We ran r2SCAN on Pd₂AgCu₃ (#70) and found that its unit cell volume is 655.1 Å³ and its number of formula units Z is 8.

When Ag₂ZnGeSeS₃ (#8) is calculated with r²SCAN+rVV10, the unit cell volume is 349.4 Å³ and the number of formula units Z is 2.

We ran r2SCAN on Ag₃CuAl₆ (#156) and found that its unit cell volume (10 atoms) is 168.3 Å³ and its volume per atom is 16.83 Å³.

When LiAgZnBr₄ (#82) is calculated with HSE06, the unit cell volume (14 atoms) is 416.1 Å³.

When MgHg2S3 (Imm2) is calculated with LDA, the unit cell volume (Z = 2) is 287.3 Å³ and the volume per atom is 23.94 Å³.

We ran LDA on B₄PNSb₂ (#160) and found that its unit cell volume (hexagonal axes, Z = 3) is 317.3 Å³.

We ran PBE0-1/3 on KLi₄NBr₂ (#166) and found that its unit cell volume (hexagonal axes, 24 atoms) is 433.5 Å³ and its volume per atom is 18.06 Å³.

We ran r2SCAN on NaBa₄B₃N₆ (#229) and found that its unit cell volume (Z = 2) is 495.6 Å³.